DFT results

Calculations on TiSiCSn (P3m1, #156) with revPBE (remark: another spin order may be lower) yield a magnetic moment of 1.30 μB/formula unit.

Calculations on BaIr₂B₂ (I4/mmm, #139) with r2SCAN meta-GGA yield a magnetic moment of 0.00 μB/formula unit.

Calculations on AuCuMn2Sb2 (Cm) with GGA-PBE yield a magnetic moment of 0.00 μB/formula unit.

Calculations on LaBi₃S₆ (P2₁/m, #11) with r2SCAN+rVV10 yield a magnetic moment of 0.00 μB/formula unit.

With r2SCAN meta-GGA, we obtain for YFe₄Si₂ (Pnnm, #58) a magnetic moment of 9.16 μB/formula unit.

With r2SCAN+U, we obtain for Li₂Mg₂V₃F₁₂ (P-31m, #162) (remark: the magnetic order is undecided) a magnetic moment of 3.00 μB/formula unit.

Calculations on K2NaCrH6 (Fm-3m) with AM05 (remark: other calculations of this phase find no net moment) yield a magnetic moment of 3.0 μB/formula unit.

Calculations on BaLaMnSe₄ (Cmcm, #63) with r2SCAN+rVV10 yield a magnetic moment of 4.00 μB/formula unit.

Calculations on Nb₈FeSi₃ (P422, #89) with r2SCAN meta-GGA yield a magnetic moment of 0.00 μB/formula unit.

With vdW-DF-cx, we obtain for MoRu (Pm-3m, #221) (remark: doubtful) a magnetic moment of 0.00 μB/formula unit.

With r2SCAN meta-GGA, we obtain for half-Heusler NbCoSb (F-43m) a magnetic moment of 1.0 μB/formula unit.

Calculations on CePtIn₃ (I4mm, #107) with GGA-PBEsol (remark: another spin order may be lower) yield a magnetic moment of 0.65 μB/formula unit.

Calculations on Re₄As₆S₃ (R3m, #160) with r2SCAN+rVV10 yield a magnetic moment of 0.00 μB/formula unit.

With r2SCAN meta-GGA, we obtain for Y₂Mg₁₁Si (P4/nmm, #129) (remark: the magnetic order is undecided) a magnetic moment of 0.43 μB/formula unit.

Calculations on BiMgZnAlTe₂ (P3m1, #156) with r2SCAN+rVV10 yield a magnetic moment of 0.00 μB/formula unit.

With r2SCAN meta-GGA, we obtain for TaW₈Pt (P4/nmm, #129) a magnetic moment of 0.00 μB/formula unit.

With r2SCAN meta-GGA, we obtain for LiPt₂O₄ (C2/c, #15) a magnetic moment of 1.00 μB/formula unit.

With vdW-DF, we obtain for MnCuSn2S6 (Pm) (remark: another spin order may be lower) a magnetic moment of 4.38 μB/formula unit.

With r2SCAN meta-GGA, we obtain for Mn2Fe3Ge3 (P63/mmc) (remark: the magnetic order is undecided) a magnetic moment of 13.39 μB/formula unit.

With r2SCAN meta-GGA, we obtain for LaRu₄B₄ (P4₂/n, #86) a magnetic moment of 0.00 μB/formula unit.

Calculations on YBe[BO₃(OH)](OH) (P2₁/c, #14) with r2SCAN+rVV10 yield a magnetic moment of 0.00 μB/formula unit.

Calculations on LuOBr (P4/nmm) with GGA-PBE yield a magnetic moment of 0.00 μB/formula unit.

Calculations on CsLaW₂O₈ (P-3m1, #164) with r2SCAN meta-GGA yield a magnetic moment of 0.00 μB/formula unit.

With r2SCAN meta-GGA, we obtain for Mn2Cu3Al (P4mm) (remark: another spin order may be lower) a magnetic moment of 7.51 μB/formula unit.

With r2SCAN meta-GGA, we obtain for Gd₇MnSc₈O₁₆ (R-3m, #166) (remark: the magnetic order is undecided) a magnetic moment of 12.03 μB/formula unit.

With r2SCAN meta-GGA, we obtain for Cu2TiO5 (Imma) a magnetic moment of 0.00 μB/formula unit.

Calculations on Sc₂Au₂InBi (I-42d, #122) with GGA-PBE yield a magnetic moment of 0.00 μB/formula unit.

Calculations on LaHf₃As₄ (P6₃/mmc, #194) with r2SCAN+rVV10 (remark: the magnetic order is undecided) yield a magnetic moment of 0.42 μB/formula unit.

With r2SCAN meta-GGA, we obtain for HfZrB₄ (Cmmm, #65) a magnetic moment of 0.00 μB/formula unit.

Calculations on MnNi₂ (Cmmm, #65) with r2SCAN meta-GGA (remark: the magnetic order is undecided) yield a magnetic moment of 4.87 μB/formula unit.

Calculations on TcBe2 (P-62m) with r2SCAN meta-GGA yield a magnetic moment of 1.05 μB/formula unit.

Calculations on MnP-type FeP (Pnma) with rev-vdW-DF2 yield a magnetic moment of 0.00 μB/formula unit.